DFT results

## Rb2LiAsO4 (Cmc2_1)
r2SCAN results
energy above the convex hull: 0.0 meV/atom
cohesive energy: 4.11 eV atom⁻¹
crystal density: 3.93 g/cm3